First-principles data

WC gives 15R-ZnS (space group R3m, #160) a unit cell volume (hexagonal axes, 30 atoms) of 574.8 Å³.
HSE06 predicts that the magnesium titanium fluoride MgTiF6 (space group P-31c, #163) has a unit cell volume (Z = 2) of 201.4 Å³.
revPBE predicts that CsCl-type CuZr has a unit cell volume (Z = 1) of 35.45 Å³ and a volume per atom of 17.73 Å³.
r²SCAN predicts that the Mn-Pt-Ni compound MnPt2Ni8 (space group C2/m, #12) has a unit cell volume of 259.1 Å³, a number of atoms in the cell of 22 and a volume per atom of 11.78 Å³.
HSE12 predicts that the lanthanum rhodium palladium boride LaRh2PdB (space group P4/mmm, #123) has a unit cell volume of 77.73 Å³, a number of formula units Z of 1 and a volume per atom of 15.55 Å³.
PBEsol predicts that CuInNiSn2 (space group P3m1) has a unit cell volume (Z = 1) of 95.04 Å³.
r²SCAN+rVV10 gives CsTaAsPO8 (space group Cm, #8) a unit cell volume (24 atoms) of 399.5 Å³.
HSE12s+SOC gives the strontium gold gallium silicide Sr4Au6GaSi (space group Fmm2, #42) a unit cell volume of 1206 Å³ and a number of formula units Z of 4.
SevenNet-0 (machine-learned potential) predicts that the palladium antimonide Pd3Sb4 (space group C2/m, #12) has a unit cell volume (Z = 2) of 308.5 Å³.
r²SCAN gives NiZnGa (space group P42/mmc) a unit cell volume (6 atoms) of 88.40 Å³ and a volume per atom of 14.73 Å³.
PBEsol predicts that L10 PdAu (space group P4/mmm, #123) has a unit cell volume (2 atoms) of 31.75 Å³.
r²SCAN+rVV10 predicts that the tin selenide SnSe2 (space group Ibam, #72) has a unit cell volume of 390.8 Å³ and a number of formula units Z of 4.
r²SCAN+D3(BJ)-ATM predicts that BaSrN2Cl (space group P-1, #2) has a unit cell volume (10 atoms) of 213.9 Å³.
r²SCAN gives KInAs (space group C2/m) a unit cell volume (12 atoms) of 374.7 Å³ and a volume per atom of 31.22 Å³.
PET-OMat-S (machine-learned potential) gives Hg2CdTe3 (space group P-3m1) a unit cell volume (Z = 1) of 174.7 Å³.
PBE gives RbPbBr3 (space group Pnma) a unit cell volume of 760.8 Å³ and a number of formula units Z of 4.